1. AgAl (space group Cmmm, orthorhombic): r2SCAN optical reflectivity at a wavelength of 589 nm 61.48 %, real part of the complex refractive index at 589 nm 2.295, optical extinction coefficient at a wavelength of 589 nm 3.602, real part of the complex refractive index at 193 nm 0.722, optical extinction coefficient at a wavelength of 193 nm 1.480